{"compound": "Ba2CoSe2O6Cl2", "space_group": "Pnnm, No. 58", "method": "PBEsol", "cell volume [Å³]": 452.0, "number of atoms in the cell": 26}
{"compound": "SrCa3Ag6In2", "space_group": "Pm, No. 6", "method": "PET-OMat-S (machine-learned potential)", "unit-cell volume [Å³]": 304.4, "number of formula units Z": 1}
{"compound": "C15 NaPt2", "space_group": "Fd-3m, No. 227", "method": "r2SCAN", "volume of the unit cell [Å³]": 425.6, "number of atoms in the cell": 24}
{"compound": "Ti2Al3", "space_group": "C2/m, No. 12", "method": "HISS", "unit cell volume [Å³]": 159.4, "number of formula units Z": 2}
{"compound": "Ba3Ag2Ge2", "space_group": "C2/m, No. 12", "method": "r2SCAN", "cell volume V [Å³]": 449.0, "number of formula units Z": 2}
{"compound": "ZnO", "space_group": "P4/mmm", "method": "LDA", "unit-cell volume (2 atoms) [Å³]": 26.38}
{"compound": "AlSi2P", "space_group": "R3m", "method": "r²SCAN+rVV10", "cell volume V (hexagonal axes, 24 atoms) [Å³]": 488.4, "volume per atom [Å³]": 20.35}
{"compound": "HgGa4As4Se", "space_group": "R3m, No. 160", "method": "HSE06", "unit-cell volume (hexagonal axes) [Å³]": 720.9, "number of formula units Z": 3, "volume per atom [Å³]": 24.03}
{"compound": "Ti3PdN", "space_group": "Imma, No. 74", "method": "r2SCAN", "unit cell volume [Å³]": 273.4, "number of atoms in the cell": 20}
{"compound": "Ag2HgSiSeTe3", "space_group": "Cm, No. 8", "method": "MACE-MPA-0 (machine-learned potential)", "unit-cell volume [Å³]": 500.3, "number of formula units Z": 2}
{"compound": "YS2", "space_group": "P2_1/c, No. 14", "method": "HSE06", "conventional cell volume (Z = 4) [Å³]": 240.0, "volume per atom [Å³]": 20.00}
{"compound": "GaAlP2", "space_group": "P-4m2, No. 115", "method": "PBEsol", "cell volume (4 atoms) [Å³]": 81.19}
{"compound": "Y2Tl2SSe3", "space_group": "P3m1, No. 156", "method": "PET-OMAD-S (machine-learned potential)", "unit cell volume (8 atoms) [Å³]": 216.3}
{"compound": "PtCu", "space_group": "Pm-3m, No. 221", "method": "PET-OMat-S (machine-learned potential)", "volume of the unit cell (Z = 1) [Å³]": 27.46, "volume per atom [Å³]": 13.73}
{"compound": "AgCo2Sn", "space_group": "F-43m", "method": "PBE", "volume of the conventional unit cell [Å³]": 243.9, "number of formula units Z": 4}
{"compound": "Y3Ni4Zn4", "space_group": "Immm, No. 71", "method": "r2SCAN", "unit cell volume (22 atoms) [Å³]": 369.2, "volume per atom [Å³]": 16.78}
{"compound": "ScGd", "space_group": "Pm-3m, No. 221", "method": "LDA", "remark": "not the ground state", "volume of the conventional unit cell [Å³]": 50.93, "number of formula units Z": 1}
{"compound": "LuYCl3", "space_group": "C2/m, No. 12", "method": "r²SCAN+rVV10", "unit cell volume [Å³]": 495.6, "number of atoms in the cell": 20}
{"compound": "Nb2AsP", "space_group": "Imm2, No. 44", "method": "SevenNet-0 (machine-learned potential)", "unit cell volume [Å³]": 137.3, "number of formula units Z": 2}
{"compound": "galena (PbS)", "space_group": "Fm-3m", "method": "MACE-MPA-0 (machine-learned potential)", "unit cell volume (8 atoms) [Å³]": 218.1, "volume per atom [Å³]": 27.26}
{"compound": "Ga2Al2NP3", "space_group": "Cm, No. 8", "method": "HSE12s", "unit cell volume [Å³]": 278.9, "number of formula units Z": 2, "volume per atom [Å³]": 17.43}
{"compound": "BaSrCuO3", "space_group": "C2/m, No. 12", "method": "PBE", "unit cell volume [Å³]": 391.9, "number of formula units Z": 4}
{"compound": "Ba2AgCu", "space_group": "R3m, No. 160", "method": "AM05", "volume of the conventional unit cell (hexagonal axes, 12 atoms) [Å³]": 433.8, "volume per atom [Å³]": 36.15}
{"compound": "RhPb", "space_group": "P6/mmm, No. 191", "method": "vdW-DF2", "unit cell volume [Å³]": 144.5, "number of formula units Z": 3}